Computed values

silver hafnium fluoride Ag3HfF7 [Cm] | GW (G0W0@r2SCAN) | theoretical electronic band gap 4.44 eV
Zr5Al2Sn [I4/mcm] | r2SCAN meta-GGA | total spin moment M_spin with spin–orbit coupling (SOC) 1.28 μB per formula unit
Ti2CoPd2Si4 [P-3m1] | r2SCAN+rVV10 | volume 15.3 Å3/atom
LuTc2 [P63/mmc] | r2SCAN meta-GGA | average Bader volume of Lu 14.0 Å^3 | average Bader volume of Tc 19.4 Å^3
Sr7Hf(BO3)6 [R-3], strontium-on-hafnium antisite defect | r2SCAN with HSE06 band edges (remark: further charges may be stable) | number of unpaired electrons in the -1 charge state 1 | number of unpaired electrons in the -2 charge state 0.00
Ti2SiN [P63/mmc], neutral nitrogen-on-silicon antisite defect, 32-atom supercell | HISS | DOS within ~0.4 eV of E_F 0.312 states/eV per atom
barium gallium niobium oxide Ba2GaNbO6 [Fm-3m], hydrogen at an interstitial site | r2SCAN with HSE06 band edges | number of unpaired electrons in the +1 charge state 0.00 | number of unpaired electrons in the 0 charge state 1 | number of unpaired electrons in the -1 charge state 0.00
orthorhombic Ta3N5(001) covered by γ-Sr2GeSe4(100), coincidence cell 2 | r2SCAN+rVV10 | work of separation (WoS) 0.909 J/m2 | closest atomic contact across the interface 2.60 Å | interface dipole potential -0.643 eV
neodymium magnesium iron oxide Nd2MgFeO6 [P21/c] | r2SCAN+U shifted to the HSE06 gap (remark: 4f levels left out) | theoretical excess of the optical onset over the energy gap 0.09 eV | optical absorption edge at 10 μm⁻¹ (direct transitions only) 2.79 eV | linear absorption coefficient (direct transitions, 589 nm) 7.8 per μm | ideal solar conversion efficiency of a 0.5 micron thick PV cell without phonon-assisted absorption 13.6 %
cesium indium iodide CsInI2 [Pnma] | r2SCAN+rVV10 | E_f -1.15 eV/atom
KBePO4 [Pna21], p-type conduction | r2SCAN + spin-orbit coupling | thermopower at 300 K for a doping level of 1e+18 cm⁻³ 671 μV K⁻¹ | thermopower at 300 K for a doping level of 1e+19 cm⁻³ 473 μV K⁻¹ | thermopower at 300 K for a doping level of 1e+20 cm⁻³ 278 μV K⁻¹ | thermopower at 300 K for a doping level of 1e+21 cm⁻³ 108 μV K⁻¹
gallium aluminum fluoride GaAlF6 [R-3], magnesium at the aluminum position | HSE06 hybrid DFT (remark: further charges may be stable) | (0/-) level relative to the valence band maximum 1.23 eV | (0/-) level's depth below the conduction band minimum 7.70 eV